First-principles data

| Crystal | Space group | Method | Result |
|---|---|---|---|
| NaCa2Co3O6 | No. 69 | r²SCAN | total magnetic moment per formula unit 0.00 μB |
| Li2Mg5B4N8 | No. 23 | r²SCAN | total spin moment 0.00 μB/formula unit |
| Cs2PbF6 | No. 186 | r²SCAN | magnetic moment per formula unit 0.00 μB |
| Y5Ir2Pd | No. 140 | r²SCAN | total spin moment per formula unit 0.33 μB |